First-principles data

Pb5Ti5O14 (space group P1), Ti vacancy, site 1a at 0.62 0.96 0.8, in the growth that favours it most
functional: r²SCAN with HSE06 band edges
remark: further charges may be stable; Its formation energy is below zero at every Fermi level, so either the crystal takes up this defect in bulk, or a competing phase that would limit it isn't listed
formation energy with Fermi level in mid gap: -2.72 eV

chalcopyrite CuBSe$_2$, Se self-interstitial (Se$_{i}$), optimal growth conditions for forming the defect
functional: r²SCAN with HSE06 band edges
formation energy with Fermi level in mid gap: 3.55 eV

zinc-blende BeS (space group F-43m), Cu on Be's site, in the growth that favours it most
functional: r²SCAN with HSE06 band edges
remark: further charges may be stable
formation energy with Fermi level in mid gap: 0.35 eV

KLaTe2 (space group R-3m), Te vacancy, in the growth that favours it most
functional: r²SCAN+rVV10 with HSE06 band edges
remark: further charges may be stable
formation energy with Fermi level in mid gap: 0.28 eV

chalcopyrite CuInS$_2$, interstitial H atom (H$_{i}$), optimal growth conditions for forming the defect
functional: r²SCAN with HSE06 band edges
remark: further charges may be stable
formation energy with Fermi level in mid gap: 1.44 eV

Na6MgS4 (space group P63mc), Cl on S's site, site 6c at 0.19 0.81 0.6, in the growth that favours it most
functional: r²SCAN with HSE06 band edges
formation energy with Fermi level in mid gap: -0.31 eV

GaVO$_4$ (space group C2/m), Co-for-Ga substitution (Co$_{Ga}$), optimal growth conditions for forming the defect
functional: r²SCAN with HSE06 band edges
remark: further charges may be stable
formation energy with Fermi level in mid gap: 0.29 eV

Ca$_6$Sb$_2$AsP (space group P2$_1$/c), O-for-As substitution (O$_{As}$), optimal growth conditions for forming the defect
functional: r²SCAN+rVV10 with HSE06 band edges
remark: further charges may be stable
formation energy with Fermi level in mid gap: 1.41 eV